Task: estimate the DFT (r2SCAN) result for Pd3Zn4 (R-3m).
Answer: Pd 4d partial density of states at the Fermi level per eV per Pd atom 0.19 and Zn 3d partial density of states at the Fermi level per eV per Zn atom 0.009

Task: estimate the DFT (r2SCAN) result for Ca3NiAg (P21/m).
Answer: Ca 3d partial density of states at the Fermi level per eV per Ca atom 0.43, Ni 3d partial density of states at the Fermi level per eV per Ni atom 0.54 and Ag 4d partial density of states at the Fermi level per eV per Ag atom 0.023

Q: What does DFT (r2SCAN) give for V12Rh3Ga (Pmmm)?
A: The V 3d partial density of states at the Fermi level per eV per V atom is 0.76, the Rh 4d partial density of states at the Fermi level per eV per Rh atom is 0.24, the Ga 4s partial density of states at the Fermi level per eV per Ga atom is 0.014 and the Ga 4p partial density of states at the Fermi level per eV per Ga atom is 0.10.

Task: estimate the DFT (r2SCAN) result for Mg₁₄ZnSn (P6̄m2, #187).
Answer: Zn 3d partial density of states at the Fermi level per eV per Zn atom 0.005, Sn 5s partial density of states at the Fermi level per eV per Sn atom 0.046 and Sn 5p partial density of states at the Fermi level per eV per Sn atom 0.54

Task: estimate the r²SCAN+U result for FeCr₄F₁₂ (Immm, #71).
Answer: Fe 3d partial density of states at the Fermi level per eV per Fe atom 0.024, Cr 3d partial density of states at the Fermi level per eV per Cr atom 0.69 and F 2p partial density of states at the Fermi level per eV per F atom 0.034

Task: estimate the DFT (r2SCAN) result for TaPtCu (P6̄m2, #187).
Answer: Ta 5d partial density of states at the Fermi level per eV per Ta atom 0.93, Pt 5d partial density of states at the Fermi level per eV per Pt atom 0.29 and Cu 3d partial density of states at the Fermi level per eV per Cu atom 0.091

Task: estimate the DFT (r2SCAN) result for Ca₂PdIn₃ (P6₃/mmc, #194).
Answer: Ca 3d partial density of states at the Fermi level per eV per Ca atom 0.28, Pd 4d partial density of states at the Fermi level per eV per Pd atom 0.18, In 5s partial density of states at the Fermi level per eV per In atom 0.059 and In 5p partial density of states at the Fermi level per eV per In atom 0.33

Task: estimate the DFT (r2SCAN) result for Zr3Ru5B2 (P4/mbm).
Answer: Zr 4d partial density of states at the Fermi level per eV per Zr atom 0.43, Ru 4d partial density of states at the Fermi level per eV per Ru atom 0.53 and B 2p partial density of states at the Fermi level per eV per B atom 0.19

Task: estimate the DFT (r2SCAN) result for La₃Ge₅ (Fdd2, #43).
Answer: La 5d partial density of states at the Fermi level per eV per La atom 0.72, La 4f partial density of states at the Fermi level per eV per La atom 0.091, Ge 4s partial density of states at the Fermi level per eV per Ge atom 0.035 and Ge 4p partial density of states at the Fermi level per eV per Ge atom 0.24

Task: estimate the DFT (r2SCAN) result for Sc₃NiPd₂Al₃ (P6̄2m, #189).
Answer: Sc 3d partial density of states at the Fermi level per eV per Sc atom 0.94, Ni 3d partial density of states at the Fermi level per eV per Ni atom 0.45, Pd 4d partial density of states at the Fermi level per eV per Pd atom 0.16 and Al 3p partial density of states at the Fermi level per eV per Al atom 0.58

Q: What does DFT (r2SCAN) give for Mg₃AgZn (Cmcm, #63)?
A: The Ag 4d partial density of states at the Fermi level per eV per Ag atom is 0.027 and the Zn 3d partial density of states at the Fermi level per eV per Zn atom is 0.004.

Task: estimate the DFT (r2SCAN) result for La3ScNi8 (R3m).
Answer: La 5d partial density of states at the Fermi level per eV per La atom 0.35, La 4f partial density of states at the Fermi level per eV per La atom 0.053, Sc 3d partial density of states at the Fermi level per eV per Sc atom 0.51 and Ni 3d partial density of states at the Fermi level per eV per Ni atom 0.36